First-principles data

| Formula | Symmetry | Functional | Density [g/cm³] | Energy above competing phases [meV/atom] | Cohesive energy [eV/atom] | States at Fermi level [per eV per atom] |
|---|---|---|---|---|---|---|
| LiSc4GeTe4 | I4/m | r2SCAN+rVV10 | 5.19 | 96 | 4.49 | 0.31 |